La2Zr2O7 [C2/m], interstitial Zr by r2SCAN with HSE06 band edges (remark: further charges may be stable) -> transition level above valence band (+1/0) 4.77 eV, transition level below conduction band (+1/0) 0.87 eV, transition level above valence band (0/-1) 5.25 eV, transition level below conduction band (0/-1) 0.39 eV, transition level above valence band (-1/-3) 5.63 eV, transition level below conduction band (-1/-3) 0.00 eV
CsRb₂SrCl₅ [Immm, #71] by r2SCAN+rVV10 -> field gradient Vzz (Cs) 3.09 ×10²¹ V/m², field gradient's asymmetry (Cs) 0.99, quadrupole coupling size (Cs) 0.256 MHz, highest NQR line (Cs) 0.049 MHz, field gradient Vzz (Rb) -3.31 ×10²¹ V/m², field gradient's asymmetry (Rb) 0.33
KGdGe₂O₆ [C2/c, #15] by r2SCAN -> mean Bader basin volume (K) 18.3 Å³, mean Bader basin volume (Gd) 14.7 Å³, mean Bader basin volume (Ge) 8.0 Å³, mean Bader basin volume (O) 16.4 Å³
Ge₅Si₁₁ [Cm, #8], germanium-site indium, 2a position with (x, y, z) = (0.87, 0, 0.06) by r2SCAN with HSE06 band edges -> transition level above valence band (0/-1) 0.13 eV, transition level below conduction band (0/-1) 0.92 eV
ZnGeTeO₆ [P321, #150] by DD-r2SCANH with spin-orbit coupling -> calculated band gap 4.82 eV
Mg2Sc6O [Fm-3m], -3.6% biaxial strain in the (001) plane, other dimensions held by r2SCAN+D3(BJ)-ATM -> density of states within about 0.2 eV of the Fermi level 0.908 states/eV per atom, energy relative to the unstrained cell 27.77 meV/atom, mean in-plane stress, positive in tension -6.549 GPa
beta-calcium tetraborate, p-type conduction by HSE06 + spin-orbit coupling -> Seebeck coefficient at 600 K (doping 1e+18 per cm³) 790 μV/K, Seebeck coefficient at 600 K (doping 1e+19 per cm³) 592 μV/K, Seebeck coefficient at 600 K (doping 1e+20 per cm³) 394 μV/K, Seebeck coefficient at 600 K (doping 1e+21 per cm³) 198 μV/K
Ta₄AlC₃ [P6₃/mmc, #194], carbon-site germanium (site 1 of 2), 4.17% Ge substitution by r2SCAN+SOC -> density of states within about 0.4 eV of the Fermi level 0.306 states/eV per atom
amorphous Al2O3, Zn on Al's site by HSE06 (remark: this method failed its lab check; a learned potential made the glass) -> standard deviation over sites of the transition level above valence band (0/-1) 0.17 eV
CuAu₂VTe₄ [P4̄2m, #111], temperature: 600, bands: hse06, carriers: holes, doping: 19 by AMSET without the carriers' screening of phonons (r2SCAN's bands fitted to HSE06's, with spin-orbit coupling) -> mobility of holes at 600 K by AMSET 109 cm²/(V s), mobility of holes at 600 K by AMSET along the second-best axis 154 cm²/(V s), share of polar phonons in the pure crystal's scattering of holes at 600 K 91 %, rate at which polar phonons scatter holes in the pure crystal at 600 K 38.3 per ps, mobility with 10¹⁹ holes per cm³ at 600 K by AMSET 81 cm²/(V s), conductivity with 10¹⁹ holes per cm³ at 600 K by AMSET 131 S/cm
CaGaO(BO₃) [Ccc2, #37], (010) face by r2SCAN -> surface energy 0.42 J/m²
C₂₈H₂₂N₈O₆ [P1̄, #2] by r2SCAN+rVV10 -> energy above hull 260 meV/atom, cohesive energy 5.19 eV/atom, density 1.57 g/cm³
LaNiSi₃ [I4mm, #107] by r2SCAN -> states at the Fermi level per eV per atom of its element (La 5d) 0.18, states at the Fermi level per eV per atom of its element (La 4f) 0.077, states at the Fermi level per eV per atom of its element (Ni 3d) 0.17, states at the Fermi level per eV per atom of its element (Si 3p) 0.14
SnSb₂Te₄ [R3̄m, #166] by HSE06+D3 -> calculated band gap 0.22 eV
LiTiIrAl [F4̄3m, #216] by r2SCAN -> calculated band gap 0.00 eV
BaAg₂GeSeS₃ [P1, #1], p-type conduction by HSE06 + spin-orbit coupling -> highest power factor over relaxation time (300 K) 2.8 ×10¹⁰ W/(m K² s), highest power factor over relaxation time (600 K) 7.8 ×10¹⁰ W/(m K² s), highest power factor over relaxation time (900 K) 14 ×10¹⁰ W/(m K² s)